Computed values

BaTiO$_{3}$/BaHf$_{x}$Ti$_{1-x}$O$_{3}$ (x = 0.5) heterojunction, coherently strained to (001)-oriented BaTiO$_{3}$ by a dielectric-dependent hybrid + SOC => valence band offset of BaTiO$_{3}$ with respect to BaHf$_{0.5}$Ti$_{0.5}$O$_{3}$ 0.433 eV, calculated band gap E$_{g}$ of BaTiO$_{3}$ 3.187 eV, calculated band gap E$_{g}$ of BaHf$_{0.5}$Ti$_{0.5}$O$_{3}$ 4.251 eV
LaAl$_{x}$In$_{1-x}$O$_{3}$ (x = 0.25)/KNbO$_{3}$ heterojunction, coherently strained to (001)-oriented LaAl$_{0.25}$In$_{0.75}$O$_{3}$ by a dielectric-dependent hybrid + SOC => valence band offset of LaAl$_{0.25}$In$_{0.75}$O$_{3}$ with respect to KNbO$_{3}$ -0.108 eV, calculated band gap E$_{g}$ of LaAl$_{0.25}$In$_{0.75}$O$_{3}$ 5.284 eV, calculated band gap E$_{g}$ of KNbO$_{3}$ 2.800 eV
β-Al$_{0.25}$In$_{0.25}$Ga$_{1.5}$O$_{3}$/β-(Al$_{x}$Ga$_{1-x}$)$_{2}$O$_{3}$ (x = 0.25) heterojunction, coherently strained to ($\bar{2}$01)-oriented β-Al$_{0.25}$Ga$_{1.75}$O$_{3}$ by a dielectric-dependent hybrid + SOC (remark: this method failed a lab check: barrier for holes) => valence band offset of β-Al$_{0.25}$In$_{0.25}$Ga$_{1.5}$O$_{3}$ with respect to β-Al$_{0.5}$Ga$_{1.5}$O$_{3}$ 0.132 eV
LaGaO3/KNbO3 on KNbO3(001) by a dielectric-dependent hybrid + SOC => valence band offset of LaGaO$_{3}$ with respect to KNbO$_{3}$ -0.151 eV, calculated band gap E$_{g}$ of LaGaO$_{3}$ 5.442 eV, calculated band gap E$_{g}$ of KNbO$_{3}$ 2.889 eV
KTa$_{x}$Nb$_{1-x}$O$_{3}$ (x = 0.5)/PbSnO$_{3}$ heterojunction, coherently strained to (001)-oriented KTa$_{0.5}$Nb$_{0.5}$O$_{3}$ by a dielectric-dependent hybrid + SOC => valence band offset of KTa$_{0.5}$Nb$_{0.5}$O$_{3}$ with respect to PbSnO$_{3}$ -0.483 eV, calculated band gap E$_{g}$ of KTa$_{0.5}$Nb$_{0.5}$O$_{3}$ 3.29 eV, calculated band gap E$_{g}$ of PbSnO$_{3}$ 3.18 eV
MgS$_{1-x}$Se$_{x}$ (x = 0.5)/In$_{0.6875}$Ga$_{0.3125}$As$_{0.1875}$P$_{0.8125}$ heterojunction, coherently strained to (110)-oriented GaAs by HSE06 + SOC => valence band offset of MgS$_{0.5}$Se$_{0.5}$ with respect to In$_{0.6875}$Ga$_{0.3125}$As$_{0.1875}$P$_{0.8125}$ -1.78 eV, calculated band gap E$_{g}$ of MgS$_{0.5}$Se$_{0.5}$ 3.84 eV, calculated band gap E$_{g}$ of In$_{0.6875}$Ga$_{0.3125}$As$_{0.1875}$P$_{0.8125}$ 1.46 eV
BiScO$_{3}$/KNb$_{x}$Sb$_{1-x}$O$_{3}$ (x = 0.75) heterojunction, coherently strained to (001)-oriented BiScO$_{3}$ by a dielectric-dependent hybrid + SOC => valence band offset of BiScO$_{3}$ with respect to KNb$_{0.75}$Sb$_{0.25}$O$_{3}$ 0.457 eV, calculated band gap E$_{g}$ of BiScO$_{3}$ 3.488 eV, calculated band gap E$_{g}$ of KNb$_{0.75}$Sb$_{0.25}$O$_{3}$ 3.107 eV
Al$_{x}$Ga$_{1-x}$N (x = 0.1875)/Al$_{x}$Ga$_{1-x}$N (x = 0.75) heterojunction, coherently strained to (10$\bar{1}$0)-oriented Al$_{0.1875}$Ga$_{0.8125}$N by HSE06 + SOC (remark: this method failed a lab check: barrier for holes) => valence band offset of Al$_{0.1875}$Ga$_{0.8125}$N with respect to Al$_{0.75}$Ga$_{0.25}$N 0.429 eV
GaAs$_{1-x}$P$_{x}$ (x = 0.5)/ZnSe heterojunction, coherently strained to (110)-oriented Ge by HSE06 + SOC => valence band offset of GaAs$_{0.5}$P$_{0.5}$ with respect to ZnSe 0.773 eV, calculated band gap E$_{g}$ of GaAs$_{0.5}$P$_{0.5}$ 1.64 eV, calculated band gap E$_{g}$ of ZnSe 2.32 eV
In0.6875Al0.3125P/Zn0.75Mg0.25S0.25Se0.75 on Ge(110) by HSE06 + SOC => valence band offset of In$_{0.6875}$Al$_{0.3125}$P with respect to Zn$_{0.75}$Mg$_{0.25}$S$_{0.25}$Se$_{0.75}$ 0.798 eV, calculated band gap E$_{g}$ of In$_{0.6875}$Al$_{0.3125}$P 2.00 eV, calculated band gap E$_{g}$ of Zn$_{0.75}$Mg$_{0.25}$S$_{0.25}$Se$_{0.75}$ 2.71 eV
KNbO3/AgNbO3 on GdScO3(001) by a dielectric-dependent hybrid + SOC => valence band offset of KNbO$_{3}$ with respect to AgNbO$_{3}$ -0.717 eV, calculated band gap E$_{g}$ of KNbO$_{3}$ 2.932 eV, calculated band gap E$_{g}$ of AgNbO$_{3}$ 2.268 eV
β-AlGaO$_{3}$/β-(Al$_{x}$Ga$_{1-x}$)$_{2}$O$_{3}$ (x = 0.625) heterojunction, coherently strained to (010)-oriented β-Al$_{0.5}$Ga$_{1.5}$O$_{3}$ by a dielectric-dependent hybrid + SOC (remark: this method failed a lab check: barrier for holes) => valence band offset of β-AlGaO$_{3}$ with respect to β-Al$_{1.25}$Ga$_{0.75}$O$_{3}$ 0.069 eV
β-(Al$_{x}$Ga$_{1-x}$)$_{2}$O$_{3}$ (x = 0.375)/β-AlIn$_{x}$Ga$_{1-x}$O$_{3}$ (x = 0.5) heterojunction, coherently strained to (001)-oriented β-Ga$_{2}$O$_{3}$ by a dielectric-dependent hybrid + SOC (remark: this method failed a lab check: barrier for holes) => valence band offset of β-Al$_{0.75}$Ga$_{1.25}$O$_{3}$ with respect to β-AlIn$_{0.5}$Ga$_{0.5}$O$_{3}$ -0.116 eV
InAs$_{1-x}$P$_{x}$ (x = 0.6875)/In$_{x}$Al$_{1-x}$P (x = 0.5625) heterojunction, coherently strained to (001)-oriented InP by HSE06 + SOC => valence band offset of InAs$_{0.3125}$P$_{0.6875}$ with respect to In$_{0.5625}$Al$_{0.4375}$P 0.282 eV, calculated band gap E$_{g}$ of InAs$_{0.3125}$P$_{0.6875}$ 1.020 eV, calculated band gap E$_{g}$ of In$_{0.5625}$Al$_{0.4375}$P 1.839 eV
Sr$_{x}$Ca$_{1-x}$ZrO$_{3}$ (x = 0.5)/La$_{x}$Y$_{1-x}$ScO$_{3}$ (x = 0.5) heterojunction, coherently strained to (001)-oriented KNbO$_{3}$ by a dielectric-dependent hybrid + SOC => valence band offset of Sr$_{0.5}$Ca$_{0.5}$ZrO$_{3}$ with respect to La$_{0.5}$Y$_{0.5}$ScO$_{3}$ -0.575 eV, calculated band gap E$_{g}$ of Sr$_{0.5}$Ca$_{0.5}$ZrO$_{3}$ 5.98 eV, calculated band gap E$_{g}$ of La$_{0.5}$Y$_{0.5}$ScO$_{3}$ 6.31 eV
InAs$_{1-x}$P$_{x}$ (x = 0.625)/AlP$_{1-x}$Sb$_{x}$ (x = 0.5625) heterojunction, coherently strained to (001)-oriented InP by HSE06 + SOC => valence band offset of InAs$_{0.375}$P$_{0.625}$ with respect to AlP$_{0.4375}$Sb$_{0.5625}$ -0.173 eV, calculated band gap E$_{g}$ of InAs$_{0.375}$P$_{0.625}$ 0.956 eV, calculated band gap E$_{g}$ of AlP$_{0.4375}$Sb$_{0.5625}$ 1.367 eV
K$_{x}$Na$_{1-x}$TaO$_{3}$ (x = 0.5)/KNbO$_{3}$ heterojunction, coherently strained to (001)-oriented K$_{0.5}$Na$_{0.5}$TaO$_{3}$ by a dielectric-dependent hybrid + SOC => valence band offset of K$_{0.5}$Na$_{0.5}$TaO$_{3}$ with respect to KNbO$_{3}$ -0.188 eV, calculated band gap E$_{g}$ of K$_{0.5}$Na$_{0.5}$TaO$_{3}$ 3.95 eV, calculated band gap E$_{g}$ of KNbO$_{3}$ 2.96 eV
K$_{0.5}$Ag$_{0.5}$Nb$_{0.75}$Sb$_{0.25}$O$_{3}$/PbTiO$_{3}$ heterojunction, coherently strained to (001)-oriented SrTiO$_{3}$ by a dielectric-dependent hybrid + SOC => valence band offset of K$_{0.5}$Ag$_{0.5}$Nb$_{0.75}$Sb$_{0.25}$O$_{3}$ with respect to PbTiO$_{3}$ -0.829 eV, calculated band gap E$_{g}$ of K$_{0.5}$Ag$_{0.5}$Nb$_{0.75}$Sb$_{0.25}$O$_{3}$ 2.857 eV, calculated band gap E$_{g}$ of PbTiO$_{3}$ 2.410 eV
ZnO/Mg$_{0.125}$Cd$_{0.0625}$Zn$_{0.8125}$O heterojunction, coherently strained to (10$\bar{1}$0)-oriented ZnO by HSE06 + SOC (remark: this method failed a lab check: barrier for holes) => valence band offset of ZnO with respect to Mg$_{0.125}$Cd$_{0.0625}$Zn$_{0.8125}$O 0.067 eV
In$_{x}$Al$_{1-x}$N (x = 0.3125)/In$_{x}$Ga$_{1-x}$N (x = 0.25) heterojunction, coherently strained to (0001)-oriented In$_{0.375}$Ga$_{0.625}$N by HSE06 + SOC (remark: this method failed a lab check: barrier for holes) => valence band offset of In$_{0.3125}$Al$_{0.6875}$N with respect to In$_{0.25}$Ga$_{0.75}$N -0.228 eV
MgSe$_{1-x}$Te$_{x}$ (x = 0.1875)/In$_{0.9375}$Al$_{0.0625}$As$_{0.9375}$P$_{0.0625}$ heterojunction, coherently strained to (110)-oriented ZnSe$_{0.3125}$Te$_{0.6875}$ by HSE06 + SOC => valence band offset of MgSe$_{0.8125}$Te$_{0.1875}$ with respect to In$_{0.9375}$Al$_{0.0625}$As$_{0.9375}$P$_{0.0625}$ -1.327 eV, calculated band gap E$_{g}$ of MgSe$_{0.8125}$Te$_{0.1875}$ 2.998 eV, calculated band gap E$_{g}$ of In$_{0.9375}$Al$_{0.0625}$As$_{0.9375}$P$_{0.0625}$ 0.548 eV
Al$_{x}$Ga$_{1-x}$As (x = 0.6875)/In$_{0.1875}$Al$_{0.8125}$As$_{0.1875}$P$_{0.8125}$ heterojunction, coherently strained to (001)-oriented GaAs by HSE06 + SOC => valence band offset of Al$_{0.6875}$Ga$_{0.3125}$As with respect to In$_{0.1875}$Al$_{0.8125}$As$_{0.1875}$P$_{0.8125}$ 0.418 eV, calculated band gap E$_{g}$ of Al$_{0.6875}$Ga$_{0.3125}$As 1.954 eV, calculated band gap E$_{g}$ of In$_{0.1875}$Al$_{0.8125}$As$_{0.1875}$P$_{0.8125}$ 1.992 eV
In0.3125Al0.3125Ga0.375As0.3125P0.6875/Zn0.6875Mg0.3125S0.1875Se0.8125 on Ge(110) by HSE06 + SOC => valence band offset of In$_{0.3125}$Al$_{0.3125}$Ga$_{0.375}$As$_{0.3125}$P$_{0.6875}$ with respect to Zn$_{0.6875}$Mg$_{0.3125}$S$_{0.1875}$Se$_{0.8125}$ 0.915 eV, calculated band gap E$_{g}$ of In$_{0.3125}$Al$_{0.3125}$Ga$_{0.375}$As$_{0.3125}$P$_{0.6875}$ 2.033 eV, calculated band gap E$_{g}$ of Zn$_{0.6875}$Mg$_{0.3125}$S$_{0.1875}$Se$_{0.8125}$ 2.725 eV
CdS$_{1-x}$Se$_{x}$ (x = 0.9375)/AlSb heterojunction, coherently strained to (110)-oriented Zn$_{0.5625}$Mg$_{0.4375}$Te by HSE06 + SOC => valence band offset of CdS$_{0.0625}$Se$_{0.9375}$ with respect to AlSb -1.154 eV, calculated band gap E$_{g}$ of CdS$_{0.0625}$Se$_{0.9375}$ 1.243 eV, calculated band gap E$_{g}$ of AlSb 1.483 eV
Hg$_{x}$Zn$_{1-x}$Te (x = 0.0625)/In$_{x}$Ga$_{1-x}$As (x = 0.875) heterojunction, coherently strained to (110)-oriented GaSb by HSE06 + SOC => valence band offset of Hg$_{0.0625}$Zn$_{0.9375}$Te with respect to In$_{0.875}$Ga$_{0.125}$As -0.092 eV, calculated band gap E$_{g}$ of Hg$_{0.0625}$Zn$_{0.9375}$Te 1.774 eV, calculated band gap E$_{g}$ of In$_{0.875}$Ga$_{0.125}$As 0.177 eV
In$_{0.4375}$Ga$_{0.5625}$As$_{0.3125}$Sb$_{0.6875}$/In$_{x}$Al$_{1-x}$Sb (x = 0.5625) heterojunction, coherently strained to (001)-oriented InAs$_{0.5625}$Sb$_{0.4375}$ by HSE06 + SOC (remark: a layer has next to no gap) => valence band offset of In$_{0.4375}$Ga$_{0.5625}$As$_{0.3125}$Sb$_{0.6875}$ with respect to In$_{0.5625}$Al$_{0.4375}$Sb 0.124 eV, calculated band gap E$_{g}$ of In$_{0.5625}$Al$_{0.4375}$Sb 0.916 eV
β-Al$_{0.75}$In$_{0.5}$Ga$_{0.75}$O$_{3}$/β-Al$_{1.25}$In$_{0.25}$Ga$_{0.5}$O$_{3}$ heterojunction, coherently strained to ($\bar{2}$01)-oriented β-Ga$_{2}$O$_{3}$ by a dielectric-dependent hybrid + SOC (remark: this method failed a lab check: barrier for holes) => valence band offset of β-Al$_{0.75}$In$_{0.5}$Ga$_{0.75}$O$_{3}$ with respect to β-Al$_{1.25}$In$_{0.25}$Ga$_{0.5}$O$_{3}$ 0.439 eV
In$_{x}$Al$_{1-x}$N (x = 0.125)/AlN heterojunction, coherently strained to (0001)-oriented Al$_{0.375}$Ga$_{0.625}$N by HSE06 + SOC (remark: this method failed a lab check: barrier for holes) => valence band offset of In$_{0.125}$Al$_{0.875}$N with respect to AlN 0.066 eV
In0.25Al0.75N/In0.125Al0.875N on GaN(0001) by HSE06 + SOC (remark: this method failed a lab check: barrier for holes) => valence band offset of In$_{0.25}$Al$_{0.75}$N with respect to In$_{0.125}$Al$_{0.875}$N 0.199 eV
Ba$_{0.5}$Sr$_{0.5}$Zr$_{0.25}$Sn$_{0.75}$O$_{3}$/KTa$_{x}$Nb$_{1-x}$O$_{3}$ (x = 0.5) heterojunction, coherently strained to (001)-oriented PrScO$_{3}$ by a dielectric-dependent hybrid + SOC => valence band offset of Ba$_{0.5}$Sr$_{0.5}$Zr$_{0.25}$Sn$_{0.75}$O$_{3}$ with respect to KTa$_{0.5}$Nb$_{0.5}$O$_{3}$ -0.421 eV, calculated band gap E$_{g}$ of Ba$_{0.5}$Sr$_{0.5}$Zr$_{0.25}$Sn$_{0.75}$O$_{3}$ 5.179 eV, calculated band gap E$_{g}$ of KTa$_{0.5}$Nb$_{0.5}$O$_{3}$ 3.208 eV
InAs/Zn$_{x}$Mg$_{1-x}$Te (x = 0.875) heterojunction, coherently strained to (110)-oriented InAs by HSE06 + SOC => valence band offset of InAs with respect to Zn$_{0.875}$Mg$_{0.125}$Te 0.171 eV, calculated band gap E$_{g}$ of InAs 0.300 eV, calculated band gap E$_{g}$ of Zn$_{0.875}$Mg$_{0.125}$Te 2.029 eV
PbTiO3/NaTa0.25Sb0.75O3 on CaTiO3(001) by a dielectric-dependent hybrid + SOC => valence band offset of PbTiO$_{3}$ with respect to NaTa$_{0.25}$Sb$_{0.75}$O$_{3}$ 2.30 eV, calculated band gap E$_{g}$ of PbTiO$_{3}$ 2.16 eV, calculated band gap E$_{g}$ of NaTa$_{0.25}$Sb$_{0.75}$O$_{3}$ 4.85 eV